First-principles data

1. Zr2NbS6 (space group C2/m, no. 12): HSE06 calculated band gap 0.08 eV
2. Lu4Cu3ZnSn4 (space group P3m1, no. 156): r²SCAN phonon-limited resistivity at 300 K along the best direction in r2SCAN 22.03 μΩ cm
3. In3AsTe3 (space group Cm, no. 8): HSE06 + spin-orbit coupling undoped Seebeck coefficient (best conducting, 300 K) -152 μV/K, undoped Seebeck coefficient (best conducting, 600 K) -77 μV/K, undoped Seebeck coefficient (best conducting, 900 K) -48 μV/K, undoped Seebeck coefficient (second, 300 K) -501 μV/K, undoped Seebeck coefficient (second, 600 K) -298 μV/K, undoped Seebeck coefficient (second, 900 K) -234 μV/K
4. TaCr2 (space group Fd-3m): HSE06 density of states within about 0.2 eV of the Fermi level 0.527 states/eV per atom
5. Pb2UTeO8 (space group P21/c, no. 14), (100) surface plane, terminated by a half layer of Pb, with 2 O beneath: r²SCAN empty surface states below conduction bottom 0.15 eV, tensile surface stress averaged over directions 0.7 N/m
6. Co4Ni (space group I4/m): GGA-PBEsol electron phonon coupling lambda (carriers by spin, minority) 0.70, transport electron phonon coupling (carriers by spin, minority) 0.78
7. Mg30MnVO32 (space group P4/mmm): r²SCAN+U mean Bader charge (Mg) 1.74 e, mean Bader charge (Mn) 1.46 e, mean Bader charge (V) 1.44 e, mean Bader charge (O) -1.73 e
8. EuB6 (europium hexaboride) (space group Pm-3m, no. 221): HSE06 elastic constant C33 446 GPa, elastic constant C44 74.3 GPa, elastic constant C66 74.3 GPa [lab value: C44 60 GPa (single crystal, 200 K, ultrasonic)]